Computed values

| formula | symmetry | functional | magnetic moment per formula unit [μB] |
|---|---|---|---|
| Cd2 In1 Pd1 | P63/mmc | r²SCAN | 0.00 |